Computed values

Compound  Space group  Functional  Remark  Result
Ag3PSe4  C2  r2SCAN+rVV10  -  volume of the unit cell (Z = 2) 377.8 Å³
Cs2KGaCl6  F-43m  DFT-PBEsol  -  cell volume 1338 Å³; number of formula units Z 4
La2Pd5Zn5  Pmmm  DFT-r2SCAN  -  unit cell volume 217.0 Å³; number of atoms in the cell 12
ZrCl4  P2/c  SevenNet-0+D3(BJ) (machine-learned potential)  -  unit cell volume (Z = 2) 269.2 Å³; volume per atom 26.92 Å³
TiSiO4  P-42_1m  SevenNet-0 (machine-learned potential)  -  cell volume (12 atoms) 111.8 Å³; volume per atom 9.317 Å³
La4Be61Si6  P321  DFT-r2SCAN  -  volume of the unit cell 723.5 Å³; number of formula units Z 1
Sc2AlGaN4  R3m  DFT (LDA)  -  cell volume V (hexagonal axes) 236.0 Å³; number of atoms in the cell 24
SbAsO4  P2_1/m  r2SCAN+D3  -  unit-cell volume (Z = 2) 176.9 Å³
NiAs-type VS  P63/mmc  PET-OMat-S (machine-learned potential)  -  conventional cell volume 53.38 Å³; number of formula units Z 2
BiCoMn2O6  Pbcm  r2SCAN+U+rVV10  -  unit cell volume 426.8 Å³; number of formula units Z 4
Zn3Se2Te  I-4m2  vdW-DF-C09  -  volume of the conventional unit cell (Z = 2) 300.3 Å³
Na2YBiO4  P2/m  HSE12  -  volume of the conventional unit cell (8 atoms) 114.8 Å³; volume per atom 14.35 Å³
FeBiO4  Cmmm  DFT-PBEsol  doubtful  conventional cell volume 142.1 Å³; number of atoms in the cell 12; volume per atom 11.84 Å³
CsNaGe2H6  Pm  DFT-PBEsol  -  volume of the unit cell 184.3 Å³; number of formula units Z 1; volume per atom 18.43 Å³
211 MAX phase Ti2AlC  -  DFT-PBE  -  unit-cell volume 111.9 Å³; number of atoms in the cell 8
BaSr2S3  C2/c  rev-vdW-DF2  -  unit cell volume (Z = 4) 709.9 Å³
SrZnO2  Cmcm  DFT-PBEsol  -  unit cell volume 217.0 Å³; number of atoms in the cell 16
Y2BiO2  I4/mmm  DFT-HSE06  -  conventional cell volume 201.2 Å³; number of formula units Z 2
TaAu  P4/mmm  DFT-HSE06  -  cell volume 34.62 Å³; number of atoms in the cell 2
O3-NaTiS2  R-3m  SevenNet-l3i5 (machine-learned potential)  -  cell volume (hexagonal axes, 12 atoms) 221.9 Å³
CaYbNi4  F-43m  r2SCAN+rVV10  -  unit-cell volume (24 atoms) 350.9 Å³; volume per atom 14.62 Å³
CoNi2  Fmmm  EAM (force field)  -  unit cell volume 131.8 Å³; number of atoms in the cell 12
V2CSi  Pmn2_1  DFT-PBEsol  -  unit cell volume (Z = 2) 90.08 Å³
hcp La  P6_3/mmc  DFT-PBE  -  unit cell volume (2 atoms) 78.90 Å³
KLaAs  Imm2  DFT-r2SCAN  -  unit cell volume (12 atoms) 378.4 Å³
CmBS3  Pna2_1  DFT-r2SCAN  -  unit cell volume 399.0 Å³; number of atoms in the cell 20; volume per atom 19.95 Å³
Ru2Ta2C3  P-1  DFT-HSE06  -  unit cell volume (Z = 1) 81.36 Å³
Ru7Co  P4/mmm  MACE-MPA-0 (machine-learned potential)  -  volume of the unit cell 109.1 Å³; number of formula units Z 1
Cu2GeS3  Cmc2_1  DFT-PBEsol  -  conventional cell volume (Z = 4) 429.9 Å³; volume per atom 17.91 Å³
Zr2ScB6  R-3m  DFT (LDA)  -  unit cell volume (hexagonal axes, Z = 3) 264.5 Å³
cubic SrTiO3  Pm-3m  DFT (LDA)  -  unit cell volume 57.12 Å³; number of formula units Z 1
L21 Co2ZnGe  -  DFT-PBE  -  conventional cell volume 189.5 Å³; number of atoms in the cell 16; volume per atom 11.84 Å³